When KErTe2 (R-3m) is calculated with DFT-LDA (remark: other calculations of this phase find no net moment), the net magnetic moment is 2.81 μB per formula unit.

When AlGaZnLi2S5 (P2_1) is calculated with r2SCAN+rVV10, the net magnetic moment is 0.00 μB per formula unit.

We ran r2SCAN+rVV10 on V2CoNa2KO8 (P-3m1) and found that its net magnetic moment is 0.00 μB per formula unit.

When GdY3Lu4O12 (Pm) is calculated with GGA-PBEsol (remark: another spin order may be lower), the net magnetic moment is 7.0 μB per formula unit.

When isoferroplatinum (FePt3) is calculated with r2SCAN+rVV10 (remark: other calculations of this phase find no net moment), the net magnetic moment is 4.78 μB per formula unit.

We ran revTPSS on spinel Mn2ZnO4 (remark: in its own antiferromagnetic order) and found that its net magnetic moment is 0.00 μB per formula unit.

We ran GGA-PBE on NaLiCr2F8 (Immm) (remark: another spin order may be lower) and found that its net magnetic moment is 6.0 μB per formula unit.

When SiN (P6_3/mmc) is calculated with HSE06+D3, the net magnetic moment is 0.00 μB per formula unit.

We ran r2SCAN+rVV10 on scheelite-type VYO4 and found that its net magnetic moment is 0.00 μB per formula unit.

When Ruddlesden-Popper ZrSr2O4 (I4/mmm) is calculated with r2SCAN meta-GGA, the net magnetic moment is 0.00 μB per formula unit.

We ran r2SCAN+rVV10 on the magnesium cadmium oxide Mg6Cd2O (Fm-3m) and found that its net magnetic moment is 0.00 μB per formula unit.

When the strontium hafnium ruthenium oxide Sr2HfRuO6 (I4/m) is calculated with PW91, the net magnetic moment is 1.98 μB per formula unit.

When the La-Ga-Sn compound La2Ga2Sn (Cmcm) is calculated with r2SCAN meta-GGA, the net magnetic moment is 0.00 μB per formula unit.

When NaB13C2 (Imma) is calculated with rev-vdW-DF2, the net magnetic moment is 0.00 μB per formula unit.

We ran r2SCAN meta-GGA on Cu3MoAsSe3 (Imm2) and found that its net magnetic moment is 0.00 μB per formula unit.

We ran r2SCAN meta-GGA on Lu3Pt2 (R-3) and found that its net magnetic moment is 0.00 μB per formula unit.

When BiCu2O6P (Pnma) is calculated with r2SCAN meta-GGA, the net magnetic moment is 0.00 μB per formula unit.

When the sodium gallium chromium selenide Na3GaCr2Se6 (C2/m) is calculated with r2SCAN meta-GGA, the net magnetic moment is 6.0 μB per formula unit.

When the Fe-Pd compound Fe3Pd5 (P4/mmm) is calculated with MS0, the net magnetic moment is 11.08 μB per formula unit.

We ran vdW-DF-C09 on Cu3Au-type PtNi3 and found that its net magnetic moment is 2.35 μB per formula unit.

When the Fe-Pt-Ni compound FePt3Ni4 (Immm) is calculated with r2SCAN+rVV10, the net magnetic moment is 7.70 μB per formula unit.

When PtCu2Y2Sr2BaO10 (Cm) is calculated with r2SCAN+U, the net magnetic moment is 0.00 μB per formula unit.

We ran HSE06 hybrid DFT on the Ir-Co compound Ir3Co4 (Imm2) (remark: not the ground state) and found that its net magnetic moment is 9.27 μB per formula unit.

When the magnesium platinum gold oxide MgPtAu2O4 (C2/m) is calculated with HSE06 hybrid DFT, the net magnetic moment is 0.00 μB per formula unit.